Computed values

r²SCAN gives Ca2Sc2Pb2O (space group I4/mmm) a magnetic moment per atom of 0.00 μB per atom.

r²SCAN predicts that Sr2CuSn3 (space group Fmmm) has a magnetic moment per atom of 0.00 μB per atom.

r²SCAN predicts that NbNi15Sb4 (space group P4/mmm) (remark: the magnetic order is undecided) has a magnetic moment per atom of 0.11 μB per atom.

TASK predicts that Ti2MnSe3S3 (space group Cm) has a magnetic moment per atom of 0.34 μB per atom.

r2SCAN+rVV10 gives CsHfReN4 (space group R-3m) a magnetic moment per atom of 0.00 μB per atom.

r²SCAN gives NiPdVSe4 (space group Imma) a magnetic moment per atom of 0.24 μB per atom.

BEEF-vdW gives AlTiNbO6 (space group Pc) a magnetic moment per atom of 0.00 μB per atom.

r2SCAN+rVV10 predicts that LiEuSb (space group Pnma) has a magnetic moment per atom of 2.33 μB per atom.